We ran r2SCAN+SOC on TlAlO2 (space group Fd-3m) and found that its spin-orbit-induced spin splitting in the valence band is 0.00 meV, its valence-band spin-splitting strength αv is 0.00 eV Å, its energy separation of the spin-split conduction bands is 0.00 meV and its conduction-band spin-splitting constant α is 0.00 eV Å.